Simulation summary

| formula | symmetry | case | functional | Seebeck coefficient at 300 K (doping 1e+18 per cm³) [μV/K] | Seebeck coefficient at 300 K (doping 1e+19 per cm³) [μV/K] | Seebeck coefficient at 300 K (doping 1e+20 per cm³) [μV/K] | Seebeck coefficient at 300 K (doping 1e+21 per cm³) [μV/K] |
|---|---|---|---|---|---|---|---|
| Ca3Al2P4 | C2/c, No. 15 | free holes | r2SCAN + spin-orbit coupling | 406 | 216 | 74 | 21 |